DFT results

RuIrAgCu (P3m1, #156)
functional: DFT (PBE)
formation energy: 0.2 eV per atom

InGaNAs (R3m, #160)
functional: DFT (PBEsol)
formation energy: 0.2 eV per atom